According to PBEsol+D3(BJ), Hg₂CuBS₄ (space group I-4, No. 82) has a volume of the unit cell of 293.7 Å³ and a number of formula units Z of 2.
At the r²SCAN level, Ni₄Pd₂RuFeB₄ (space group Amm2, No. 38) shows a unit-cell volume (Z = 2) of 237.9 Å³.
According to r²SCAN, Zr3Al (space group Pm-3m) has a volume of the unit cell of 83.84 Å³ and a number of formula units Z of 1.
According to PET-OMat-S (machine-learned potential), Hg₄SSeTe₂ (space group Amm2, No. 38) has a conventional cell volume (16 atoms) of 524.6 Å³ and a volume per atom of 32.79 Å³.
According to GGA-PBE, Ni₂RuIrSi₄ (space group Pm, No. 6) has a conventional cell volume of 105.4 Å³ and a number of formula units Z of 1.
At the LDA level, Ni shows a unit cell volume (4 atoms) of 40.10 Å³ and a volume per atom of 10.02 Å³.
At the r²SCAN level, Zn₂CuGe (space group P6₃/mmc, No. 194) shows a unit-cell volume (8 atoms) of 120.7 Å³ and a volume per atom of 15.09 Å³.
At the GGA-PBEsol level, Ti2Se2S (space group Immm) shows a unit cell volume (Z = 2) of 182.8 Å³.
At the GFN1-xTB (tight binding) level, Mo₄SSe₇ (space group Cm, No. 8) (remark: doubtful: it relaxed to a cell whose proportions differ from the given one's by over 8%) shows a unit cell volume of 479.0 Å³, a number of formula units Z of 2 and a volume per atom of 19.96 Å³.
At the HSE level, In₃GaP₃Bi (space group Cm, No. 8) shows a unit cell volume (Z = 2) of 430.8 Å³.
At the r2SCAN+rVV10 level, Al₃SbTe₂Se (space group Cmc2₁, No. 36) shows a volume of the unit cell of 836.9 Å³ and a number of formula units Z of 4.
At the r²SCAN level, CrKF₃ (space group Pnma, No. 62) shows a conventional cell volume of 290.0 Å³ and a number of atoms in the cell of 20.